First-principles data

r²SCAN with HSE06 band edges predicts that the Li_i defect in Be2PN3 in Cmc21 (remark: further charges may be stable) has a zero phonon line (hole capture at charge 0) of 5.20 eV, a relaxation energy (hole capture at charge 0) of 2.15 eV, a mean phonon energy (hole capture at charge 0) of 72 meV, a lower bound on the Huang Rhys factor (hole capture at charge 0) of 29.9, a classical barrier to nonradiative capture (hole capture at charge 0) of 1.08 eV and an emission peak if radiative (hole capture at charge 0) of 3.05 eV.
r2SCAN meta-GGA predicts that TiVIr2 in Amm2 has a theoretical band gap of 0.00 eV.
r²SCAN+rVV10 gives Mg2Sn2Bi in P21/m a states at the Fermi level of 0.39 per eV per atom.
HSE06 hybrid DFT gives SrIn2CrF8 in P-1 a sizes of the largest moments within atomic spheres (Cr) of 3.05 μB.
r2SCAN meta-GGA predicts that U2As in P21/m has a band centre from the Fermi level (filled shells, As 4p) of -3.50 eV.
r²SCAN, with independent particles predicts that Fe3Si in Fm-3m has a film's extinction coefficient k at 365 nm of 2.59 and a film's refractive index n at 365 nm of 2.17.
r²SCAN+rVV10 predicts that P42/mnm RuO2(100) on P63/mmc CuScO2(10-10) has a shortest distance across of 1.83 Å and an interface dipole of 0.897 eV.
r²SCAN + spin-orbit coupling predicts that p-type carriers in NaBa4CuO4(CO3)2 in I-42m has a Seebeck coefficient at 600 K (doping 1e+18 per cm³) of 690 μV/K, a Seebeck coefficient at 600 K (doping 1e+19 per cm³) of 491 μV/K, a Seebeck coefficient at 600 K (doping 1e+20 per cm³) of 293 μV/K and a Seebeck coefficient at 600 K (doping 1e+21 per cm³) of 103 μV/K.